r2SCAN predicts that tetragonal V5Re4 in I4/mmm has an energy above hull of 45 meV/atom, a cohesive energy of 6.33 eV/atom, a states at Fermi level of 0.48 per eV per atom, an unenhanced Sommerfeld coefficient of 10.17 mJ/(mol K²), a density of 13.39 g/cm³ and a formation energy with spin-orbit coupling of -0.368 eV/atom.

r2SCAN gives monoclinic FeTa2Se4 in C2/m an energy above hull of 81 meV/atom, a cohesive energy of 5.12 eV/atom, a states at Fermi level of 0.27 per eV per atom, an unenhanced Sommerfeld coefficient of 4.41 mJ/(mol K²), a density of 8.87 g/cm³ and a formation energy with spin-orbit coupling of -0.728 eV/atom.

r²SCAN+rVV10 predicts that rhombohedral La2Pd2Se in R-3m has an energy above hull of 77 meV/atom, a cohesive energy of 5.35 eV/atom, a states at Fermi level of 0.12 per eV per atom, an unenhanced Sommerfeld coefficient of 1.40 mJ/(mol K²) and a density of 7.35 g/cm³.

r2SCAN predicts that TiNiPtZn in I-4m2 has an energy above hull of 0.0 meV/atom, a cohesive energy of 4.80 eV/atom, a states at Fermi level of 0.24 per eV per atom, an unenhanced Sommerfeld coefficient of 2.28 mJ/(mol K²), a density of 11.27 g/cm³ and a formation energy with spin-orbit coupling of -0.668 eV/atom.

r2SCAN predicts that monoclinic Zn11AlSn in C2/m has an energy above hull of 91 meV/atom, a cohesive energy of 1.68 eV/atom, a states at Fermi level of 0.27 per eV per atom, an unenhanced Sommerfeld coefficient of 8.5 mJ/(mol K²), a density of 6.99 g/cm³ and a formation energy with spin-orbit coupling of 0.093 eV/atom.

r2SCAN gives rhombohedral CeGdS2 in R-3m an energy above hull of 0.0 meV/atom, a cohesive energy of 5.79 eV/atom, a states at Fermi level of 0.70 per eV per atom, an unenhanced Sommerfeld coefficient of 6.56 mJ/(mol K²) and a density of 6.50 g/cm³.

r2SCAN predicts that Ca2CuAg in Amm2 has an energy above hull of 20 meV/atom, a cohesive energy of 2.92 eV/atom, a states at Fermi level of 0.56 per eV per atom, an unenhanced Sommerfeld coefficient of 5.28 mJ/(mol K²) and a density of 4.13 g/cm³.

r2SCAN gives tetragonal BaCaMgAu2 in I-4m2 an energy above hull of 82 meV/atom, a cohesive energy of 3.18 eV/atom, a states at Fermi level of 0.64 per eV per atom, an unenhanced Sommerfeld coefficient of 7.55 mJ/(mol K²), a density of 7.05 g/cm³ and a formation energy with spin-orbit coupling of -0.657 eV/atom.

r2SCAN predicts that tetragonal Ag9In2Sn in P4/mmm has an energy above hull of 26 meV/atom, a cohesive energy of 2.84 eV/atom, a states at Fermi level of 0.29 per eV per atom, an unenhanced Sommerfeld coefficient of 8.3 mJ/(mol K²), a density of 9.86 g/cm³ and a formation energy with spin-orbit coupling of -0.013 eV/atom.

r²SCAN+U predicts that Tl2FeF6 in P-1 has an energy above hull of 105 meV/atom, a states at Fermi level of 0.16 per eV per atom, an unenhanced Sommerfeld coefficient of 3.51 mJ/(mol K²), a density of 6.83 g/cm³ and a formation energy with spin-orbit coupling of -2.169 eV/atom.

r2SCAN gives tetragonal YNi2GeP in I4mm an energy above hull of 4 meV/atom, a cohesive energy of 5.06 eV/atom, a states at Fermi level of 0.42 per eV per atom, an unenhanced Sommerfeld coefficient of 4.95 mJ/(mol K²) and a density of 6.92 g/cm³.

r2SCAN gives tetragonal CaIrN in P42/mmc an energy above hull of 0.0 meV/atom, a cohesive energy of 5.42 eV/atom, a states at Fermi level of 0.29 per eV per atom, an unenhanced Sommerfeld coefficient of 2.07 mJ/(mol K²), a density of 8.23 g/cm³ and a formation energy with spin-orbit coupling of -0.749 eV/atom.

r2SCAN predicts that orthorhombic TiRhP in Pnma has an energy above hull of 0.0 meV/atom, a cohesive energy of 5.75 eV/atom, a states at Fermi level of 0.14 per eV per atom, an unenhanced Sommerfeld coefficient of 0.99 mJ/(mol K²) and a density of 7.36 g/cm³.

r2SCAN predicts that MnAu14Ge in Amm2 has an energy above hull of 54 meV/atom, a cohesive energy of 3.45 eV/atom, a states at Fermi level of 0.34 per eV per atom, an unenhanced Sommerfeld coefficient of 13.0 mJ/(mol K²), a density of 17.17 g/cm³ and a formation energy with spin-orbit coupling of -0.009 eV/atom.

r2SCAN gives monoclinic Ba3LaPt2O9 in C2/c an energy above hull of 1 meV/atom, a cohesive energy of 5.32 eV/atom, a states at Fermi level of 0.40 per eV per atom, an unenhanced Sommerfeld coefficient of 14.2 mJ/(mol K²), a density of 7.62 g/cm³ and a formation energy with spin-orbit coupling of -2.214 eV/atom.

r2SCAN predicts that LaCu5Al7 in Imm2 has an energy above hull of 12 meV/atom, a cohesive energy of 4.09 eV/atom, a states at Fermi level of 0.25 per eV per atom, an unenhanced Sommerfeld coefficient of 7.5 mJ/(mol K²) and a density of 5.44 g/cm³.

r2SCAN predicts that BaPtGe2 in Cmcm has an energy above hull of 39 meV/atom, a cohesive energy of 4.64 eV/atom, a states at Fermi level of 0.52 per eV per atom, an unenhanced Sommerfeld coefficient of 4.92 mJ/(mol K²), a density of 8.48 g/cm³ and a formation energy with spin-orbit coupling of -0.756 eV/atom.

r2SCAN gives BaRu2Sn2B in P4/mmm an energy above hull of 86 meV/atom, a cohesive energy of 4.94 eV/atom, a states at Fermi level of 0.33 per eV per atom, an unenhanced Sommerfeld coefficient of 4.68 mJ/(mol K²), a density of 7.93 g/cm³ and a formation energy with spin-orbit coupling of -0.381 eV/atom.

r2SCAN gives LaAu4In3 in R-3m an energy above hull of 63 meV/atom, a cohesive energy of 3.60 eV/atom, a states at Fermi level of 0.41 per eV per atom, an unenhanced Sommerfeld coefficient of 7.68 mJ/(mol K²), a density of 11.75 g/cm³ and a formation energy with spin-orbit coupling of -0.494 eV/atom.

r²SCAN+rVV10 gives monoclinic AgPdS4 in C2/m an energy above hull of 133 meV/atom, a cohesive energy of 3.40 eV/atom, a states at Fermi level of 0.40 per eV per atom, an unenhanced Sommerfeld coefficient of 5.64 mJ/(mol K²) and a density of 4.23 g/cm³.

r2SCAN predicts that trigonal CaCeCu2Si2 in P-3m1 has an energy above hull of 0.0 meV/atom, a cohesive energy of 4.42 eV/atom, a states at Fermi level of 0.21 per eV per atom, an unenhanced Sommerfeld coefficient of 3.00 mJ/(mol K²) and a density of 5.15 g/cm³.

r2SCAN gives monoclinic Ba6Au3Bi in P21/m an energy above hull of 41 meV/atom, a cohesive energy of 3.23 eV/atom, a states at Fermi level of 0.59 per eV per atom, an unenhanced Sommerfeld coefficient of 13.8 mJ/(mol K²), a density of 6.27 g/cm³ and a formation energy with spin-orbit coupling of -0.750 eV/atom.

r2SCAN predicts that rhombohedral La3MgRh8 in R3m has an energy above hull of 32 meV/atom, a cohesive energy of 5.35 eV/atom, a states at Fermi level of 0.62 per eV per atom, an unenhanced Sommerfeld coefficient of 17.5 mJ/(mol K²) and a density of 9.65 g/cm³.

r2SCAN gives tetragonal RuCu2Zn5 in I4/mmm an energy above hull of 6 meV/atom, a cohesive energy of 2.82 eV/atom, a states at Fermi level of 0.31 per eV per atom, an unenhanced Sommerfeld coefficient of 5.76 mJ/(mol K²) and a density of 8.91 g/cm³.